First-principles data

When Pd interstitial migration in ZnO (P63mc) (wurtzite, net charge 0) is calculated with HSE06, the migration barrier (in all three dimensions) is 0.86 eV.
We ran HSE06 on vacancy-mediated As diffusion on the C sublattice in C (diamond-cubic, singly negative) (remark: r2SCAN's barrier changed by -0.77 eV from the smaller supercell to the larger, so it may not be converged in the cell's size; r2SCAN's value in the smaller cell, where this and the later corrections are taken, differs from the larger cell's by 0.47 eV; this method missed its lab check) and found that its migration barrier (in all three dimensions) is 8.66 eV.
We ran RPA+ on r2SCAN's orbitals on B migration by the interstitial mechanism in AlAs (zinc-blende, charge -1) (remark: r2SCAN's gap at that k-point is only 0.31 eV in one structure, and the RPA is unsure at small gaps) and found that its migration barrier (in all three dimensions) is 0.38 eV.
When Th diffusion via vacancies in ThO2 (fluorite-type, net charge -4) is calculated with RPA+ on HSE06's orbitals (remark: not checked against measurements), the migration barrier (one hop, over the shortest distance, 3.96 Å) is 5.79 eV.
When Pd interstitial migration in GaN (wurtzite, net charge 0) is calculated with HSE06 (remark: this method missed its lab check), the migration barrier (within the (0 0 1) plane) is 0.61 eV.
When Al diffusion via vacancies in HfAl4C4 (P-3m1) (path: the easiest) is calculated with r2SCAN on a learned potential's paths, the migration barrier is 1.33 eV.
We ran HSE06 on Ag interstitial migration in HfO2 (polar orthorhombic, singly positive) (remark: this method missed its lab check) and found that its migration barrier (along [0 0 1]) is 1.27 eV.
We ran r2SCAN on S migration by the vacancy mechanism in GeO2 (P3121) (α-quartz, on O's site, paired with a vacancy of O, charge +2) and found that its migration barrier (along [0 0 1]) is 2.82 eV, its top of the highest hop in which the guest moves is 1.98 eV and its upper bound on the migration barrier (in all three dimensions) is 2.89 eV.
We ran CCSD(T) embedded in RPA+ on H migration by the interstitial mechanism in SiC (4H, charge +1) (remark: The region's orbitals weren't clearly set apart from the rest in both structures, so the two regions may not be alike; this method missed its lab check) and found that its migration barrier (within the (0 0 1) plane) is 0.60 eV.
We ran HSE06 on Ti interstitial migration in Si (diamond-cubic, singly positive, unpaired electrons: 3) and found that its migration barrier (in all three dimensions) is 1.93 eV.
When Ga interstitial migration in MoS2 (P63/mmc) (bulk 2H, singly positive) is calculated with HSE06 (remark: r2SCAN's barrier changed by -0.12 eV from the smaller supercell to the larger, so it may not be converged in the cell's size), the migration barrier (within the (0 0 1) plane) is 1.34 eV.
When Cl interstitial migration in Sc2O3 (bixbyite, singly positive) is calculated with HSE06 (remark: In earlier runs, with structures that HSE06 relaxed itself, its barrier was 2.03 eV, so r2SCAN's may not suit this or the later methods; this method missed its lab check), the migration barrier (in all three dimensions) is 2.18 eV.
We ran r2SCAN on Na interstitial migration in In2O3 (Ia-3) (bixbyite, singly positive) and found that its migration barrier (in all three dimensions) is 1.23 eV.
When vacancy-mediated Zr diffusion on the Al sublattice in AlN (wurtzite, doubly negative) is calculated with RPA+ on HSE06's orbitals (remark: this method missed its lab check), the migration barrier (in all three dimensions) is 3.06 eV.
We ran HSE06 on Ru interstitial migration in ZnS (F-43m) (zinc-blende, doubly positive) (remark: If the spin changes on the way, to 2 unpaired electrons, the barrier in r2SCAN in the smaller cell could be as low as 1.80 eV; If the spin changes on the way, to 4 unpaired electrons, the barrier in r2SCAN could be as low as 1.71 eV; If the spin changes on the way, to 4 unpaired electrons, the barrier in HSE06 could be as low as 1.87 eV) and found that its migration barrier (in all three dimensions) is 2.46 eV.
When Co interstitial migration in SnO (P4/nmm) (tetragonal, singly positive, unpaired electrons: 2) is calculated with HSE06, the migration barrier (within the (0 0 1) plane) is 0.50 eV.
When In interstitial migration in ZrSiO4 (I41/amd) (zircon-type, singly positive) is calculated with r2SCAN, the migration barrier (along [0 0 1]) is 0.17 eV and the upper bound on the migration barrier (in all three dimensions) is 1.75 eV.
When F interstitial migration in InGaZnO4 (P2/m) (ordered crystalline, singly negative) is calculated with HSE06, the migration barrier (along [0 1 0]) is 1.01 eV.
We ran HSE06 on V migration by the interstitial mechanism in GaP (zinc-blende, charge 0, unpaired electrons: 5) and found that its migration barrier (in all three dimensions) is 0.85 eV.
When Co migration by the vacancy mechanism in Co5Ge3 (C2/c) (path: the easiest) is calculated with r2SCAN on a learned potential's paths, the migration barrier is 1.59 eV.
When Cl interstitial migration in GaAs (F-43m) (zinc-blende, singly positive) is calculated with HSE06, the migration barrier (in all three dimensions) is 1.23 eV.
When Zn interstitial migration in LaAlO3 (R-3c) (rhombohedral, doubly positive) is calculated with r2SCAN, the migration barrier (in all three dimensions) is 1.01 eV.
When B interstitial migration in WS2 (bulk 2H, singly negative) is calculated with r2SCAN (remark: this method missed its lab check), the migration barrier (within the (0 0 1) plane) is 1.57 eV.
We ran HSE06 on vacancy-mediated F diffusion on the O sublattice in HfSiO4 (zircon-type, triply positive) (remark: The guest and the vacancy have formal charges of one sign, so they may repel, and be kept together only by the definition; The r2SCAN search in 324 sites also met a path whose top is at only about 1.7 eV; this method missed its lab check) and found that its migration barrier (in all three dimensions) is 2.53 eV.
When Hf interstitial migration in Ge (diamond-cubic, doubly positive, unpaired electrons: 2) is calculated with HSE06, the migration barrier (in all three dimensions) is 1.67 eV.
We ran HSE06 on H interstitial migration in Si2N2O (Cmc21) (orthorhombic, singly positive) and found that its migration barrier (along [0 0 1]) is 1.59 eV.
We ran HSE06 on a learned potential's paths on Gd migration by the interstitial mechanism in Gd3Sc5O12 (Ia-3d) (charge: 3, path: the easiest) and found that its migration barrier is 1.81 eV.
When vacancy-mediated F diffusion on the O sublattice in ZrO2 (monoclinic, singly positive) is calculated with RPA+ on HSE06's orbitals (remark: this method missed its lab check), the migration barrier (within the (1 0 0) plane) is 2.62 eV.
When O diffusion via vacancies in LaCO (C2/m) (ion charge: -2, path: the easiest) is calculated with HSE06 on a learned potential's paths, the migration barrier is 0.53 eV.
We ran RPA+ on HSE06's orbitals on vacancy-mediated C diffusion on the O sublattice in SiO2 (α-quartz, net charge 0, unpaired electrons: 2) (remark: The r2SCAN search in the smaller supercell gave a path whose top lies 0.2 eV above this path's highest saddle in that same cell; this method missed its lab check) and found that its migration barrier (in all three dimensions) is 4.66 eV.
When F migration by the interstitial mechanism in CdTe (zinc-blende, charge -1) is calculated with HSE06 (remark: this method missed its lab check), the migration barrier (in all three dimensions) is 0.90 eV.
When N migration by the vacancy mechanism in Al2O3 (θ-phase, on O's site, paired with a vacancy of O, charge +1) is calculated with r2SCAN (remark: this method missed its lab check), the migration barrier (along [0 1 0]) is 2.97 eV.